Computed values

Calculations on YNb2Ru3 (space group P4/mmm) with SOGGA yield a cell volume V of 99.40 Å³, a number of atoms in the cell of 6 and a volume per atom of 16.57 Å³.

With SCAN, we obtain for fluorite-type PtAl2 (space group Fm-3m) a cell volume V of 201.6 Å³ and a number of atoms in the cell of 12.

With PET-MAD-S 1.6 (machine-learned potential), we obtain for Nb2GaC MAX phase (space group P63/mmc) a unit cell volume (8 atoms) of 115.8 Å³.

With DFT (PBEsol), we obtain for tin(IV) oxide (SnO2) (space group C2/c) a unit-cell volume of 721.0 Å³ and a number of formula units Z of 16.

With r2SCAN+U, we obtain for Cu2V4O11 (space group C2/m) a cell volume V (Z = 2) of 396.8 Å³ and a volume per atom of 11.67 Å³.

With DFT (r2SCAN), we obtain for CuAu-ordered copper gallium ditelluride a unit cell volume (Z = 1) of 109.3 Å³.

With DFT (PBE), we obtain for BiAlO3 (space group R-3c) a unit-cell volume (hexagonal axes, Z = 6) of 332.1 Å³.

With DFT (PBEsol), we obtain for Ru2PtNiAl4 (space group P4/mmm) a unit-cell volume of 104.6 Å³, a number of atoms in the cell of 8 and a volume per atom of 13.07 Å³.

With r2SCAN+rVV10, we obtain for Ag3SbSe3 (space group R3c) a volume of the conventional unit cell (hexagonal axes) of 1010 Å³ and a number of formula units Z of 6.

With DFT (PBEsol), we obtain for SnSi3 (space group P3m1) a unit cell volume of 93.04 Å³, a number of formula units Z of 1 and a volume per atom of 23.26 Å³.

With hybrid DFT (HSE06), we obtain for sodium bismuth double tungstate (NaBiW2O8) (space group P-1) a unit-cell volume of 327.1 Å³, a number of formula units Z of 2 and a volume per atom of 13.63 Å³.

Calculations on BaMgAu (space group P-62m) with DFT (PBE) yield a unit cell volume (Z = 3) of 269.2 Å³ and a volume per atom of 29.91 Å³.